{"formula": "Ge1 O8 Ti3", "sg": "C222, No. 21", "case": "missing Ge atom, growth conditions giving the lowest defect formation energy", "xc": "r2SCAN with HSE06 band edges", "remark": "further charges may be stable", "E_form (E_F at midgap) [eV]": 4.60}
{"formula": "Lu3B5O12", "sg": "Pmna", "case": "O vacancy, site 4h at 0 0.24 0.07, in the growth that favours it most", "xc": "r2SCAN with HSE06 band edges", "remark": "further charges may be stable", "E_form (E_F at midgap) [eV]": 1.75}